Computed values

compound & space group & system & method & remark & result \\
\hline
L12 Ir3V & - & - & r²SCAN & - & average self-force constant of V 136 N/m; average self-force constant of Ir 253 N/m \\
antifluorite sodium sulfide & Fm-3m & substitutional nitrogen impurity at the sulfur site (N_S) & r2SCAN with HSE06 band edges & - & ZPL for capture of a valence-band hole (initial charge state -1) 2.69 eV; Franck–Condon relaxation energy on hole trapping by the -1 charge state 0.66 eV; avg. phonon energy (h⁺ capture at q = -1) 29 meV; lower-bound estimate of the Huang–Rhys parameter S for hole trapping in charge state -1 22.5; classical hole capture barrier from the configuration coordinate diagram (initial charge -1) 1.59 eV; emission peak energy for radiative hole capture in charge state -1 2.04 eV \\
BiSrS2F & P4/nmm & bismuth-site vacancy (V_Bi), in the growth that favours it most & r2SCAN+rVV10 with HSE06 band edges & By its imaginary polar vibration the perfect crystal would distort at 0 K, and these numbers are for the undistorted form & E_form at the VBM (q = +3) -0.03 eV; E_form at the VBM (q = +2) 0.37 eV; E_form at the VBM (q = +1) 0.51 eV; E_form at the VBM (q = 0) 1.40 eV; E_form at the VBM (q = -1) 1.71 eV; E_form at the VBM (q = -2) 3.21 eV \\
barium cobalt nitride BaCoN & Cmcm & double counting: fixed, bands: pbesol, kelvin: 600 & PBEsol+DMFT at 600 K with a fixed double counting, paramagnetic & - & DMFT gap in the paramagnetic phase 0.0 eV; mass enhancement m*/m from DFT+DMFT 3.57; coefficient of the T-linear electronic heat capacity per formula unit in DMFT 37.5 mJ/(mol K²); largest long-lived local moment of the paramagnet along a single axis from dynamical mean-field theory 1.05 Bohr magnetons; largest unscreened (instantaneous) local moment along one axis within DMFT 1.69 Bohr magnetons \\
AlAsO4 & I-4 & - & r²SCAN & - & electron density-of-states effective mass 0.56 mₑ; conduction band effective density of states N_c at 300 K 1.1e+19 per cm³; E_CB2 − E_CB1 3.84 eV; hole eff. mass 16 mₑ; m_dh* 28 mₑ; valence-band effective DOS at 300 K 3.6e+21 per cm³ \\
hexagonal delafossite CuYO2 & - & oxygen interstitial (O_i), in the growth that favours it most & r2SCAN with HSE06 band edges & further charges may be stable & E_form (E_F at midgap) 0.29 eV \\
intermetallic Ta3Al2 & P4132 & - & r²SCAN & - & electronic density of states N(E_F) with SO coupling 0.55 per eV per atom; cohesive energy per atom with spin-orbit coupling (SOC) 6.26 eV/atom \\
AgCu3Ni4O12 & Im-3 & - & r2SCAN+U & - & main component V_zz of the EFG tensor at Ag 0.00 ×10²¹ V/m²; main component V_zz of the EFG tensor at Cu -11.9 ×10²¹ V/m²; EFG asymmetry (Cu) 0.13; Cu quadrupolar coupling magnitude 63.5 MHz; frequency of the uppermost Cu NQR line 31.9 MHz; main component V_zz of the EFG tensor at Ni -1.51 ×10²¹ V/m² \\
rubidium lithium plutonium oxide RbLiPuO3 & P21/m & - & r2SCAN+U & - & saturation magnetic polarisation J_s 0.46 T \\
tetragonal YSi2(001) on a cubic GaN(100) substrate & - & - & r2SCAN+rVV10 & this method failed a lab check: work of separation & ideal work of separation (W_sep) 3.53 J m⁻² \\
AgNb4S8 & R3m & - & r2SCAN+rVV10 & - & plasma energy 2.06 eV; Fermi-surface rms average of v_F 2.66 ×10⁵ m/s; product of electrical resistivity ρ and carrier mean free path λ 35.8 ×10⁻¹⁶ Ω m²; ħω_p,min 0.68 eV; largest principal value of ω_p 2.48 eV; resistivity × MFP along the best axis 24.9 ×10⁻¹⁶ Ω m² \\
CdZn3S3Se & R3m & - & DFT-LDA & - & Debye temperature from elastic wave velocities 297.0 K \\
lanthanum yttrium oxide LaY3O6 & C2 & substitutional magnesium impurity at the lanthanum site (Mg_La), site 2a at 0 0 0, in the growth that favours it most & r2SCAN with HSE06 band edges & - & E_form at the VBM (q = +1) 1.62 eV; E_form at the VBM (q = 0) 2.35 eV; E_form at the VBM (q = -1) 3.49 eV \\
mercury zinc platinum telluride HgZn38PtTe40 & Pm & - & r2SCAN+rVV10 & - & energy relative to competing phases 27 meV atom⁻¹; electronic density of states at the Fermi level N(E_F) 0.08 per eV per atom \\
SnZrSSe3 & P3m1 & at 1.5 GPa & r2SCAN+D3(BJ)-ATM & - & calculated E_g^dir 1.256 eV \\
K2BaMoWO8 & R3m & - & WC & - & calculated band-gap energy 4.36 eV \\
C15 Be2Cu & - & - & r2SCAN + spin-orbit coupling & The undoped crystal's own electrons and holes change the coefficient by 10 μV/K or more up to 10²¹ per cm³ at 300 K, up to 10²¹ at 600 K and up to 10²¹ at 900 K, and the second set's often at heavier doping and lower temperature too. Those values, of which some even have their sign reversed, hang on the overlap, and on giving electrons and holes the same relaxation time. r2SCAN can close a real gap & Seebeck coefficient S (undoped, DOS scattering, 300 K) -1 μV K⁻¹; Seebeck coefficient S (undoped, DOS scattering, 600 K) -3 μV K⁻¹; Seebeck coefficient S (undoped, DOS scattering, 900 K) -4 μV K⁻¹ \\
Mg2Ni3Cu & R-3m & - & r²SCAN & - & calculated band-gap energy 0.00 eV \\
intermetallic Hf4IrAu & P4/mmm & - & r²SCAN & - & DOS within ~0.2 eV of E_F 0.470 states/eV per atom \\
cesium zinc hydride Cs3ZnH5 & I4/mcm & substitutional gadolinium impurity at the zinc site (Gd_Zn), in equilibrium with the phases into which the crystal would decompose & r2SCAN with HSE06 band edges & - & E_form at the VBM (q = +1) 0.44 eV; E_form at the VBM (q = 0) 2.45 eV; E_form at the VBM (q = -1) 5.66 eV; E_form at the VBM (q = -2) 9.65 eV \\
hexagonal TaB2(10-11) on a trigonal BaZnO2(10-10) substrate & - & - & r2SCAN+rVV10 & this method failed a lab check: work of separation & ideal work of separation (W_sep) 1.59 J m⁻² \\
C6H6N2O2 & P21/c & - & r2SCAN+rVV10 & - & effective electron mass along a* 2.5 mₑ; effective electron mass in the b direction 5.3 mₑ; electron effective mass m_e* along the c direction 12 mₑ \\
barium nickel arsenide Ba2NiAs3 & Fmmm & - & r2SCAN+rVV10 & - & real dielectric function ε_1(633 nm) 3.9; ε_2 at 633 nm 14 \\
intermetallic ScZrVNi3 & R3m & - & r²SCAN & - & magnetization M 0.25 Bohr magnetons per atom \\
potassium magnesium cadmium phosphide KMg3CdP3 & Pmm2 & - & HSE & doubtful: it includes the strain energy of another functional's geometry & E_f -0.59 eV/atom \\
amorphous In67Zn18Sn15 oxide & - & - & r2SCAN with HSE06's shift & a learned potential made the glass & index of refraction (n) for 633 nm light 2.124 \\
yttrium iridium oxide Y3IrO6 & R-3 & - & r²SCAN & - & K_0 104 GPa \\
ceria (CeO2) & Fm-3m & C on O's site & r2SCAN with HSE06 band edges & further charges may be stable & spectral width of the emission at T = 300 K (h⁺ capture, initial q = -1) 0.43 eV \\
RbCuO & I4/mmm & K substituting for Rb, 1 in 12 & r²SCAN & - & cell parameter a 9.455 angstrom; c-axis length 5.798 angstrom; mean distance between the dopant and its 4 nearest neighbours 2.777 angstrom; change in average atomic volume -0.859 % \\
intermetallic HfRh5Ga4 & P4/mmm & - & r²SCAN & - & average partial charge on hafnium by Bader partitioning 1.58 e; average partial charge on rhodium by Bader partitioning -0.84 e; average partial charge on gallium by Bader partitioning 0.65 e \\
PrAsO4 & I41/a & (001) surface & the study of adsorption in HSE06 (starting from r2SCAN's structures) & - & H adsorption energy (HSE06) 0.89 eV \\
(01-1) LaBN2 surface & P-1 & - & r²SCAN & - & surface energy per unit area 1.18 J m⁻² \\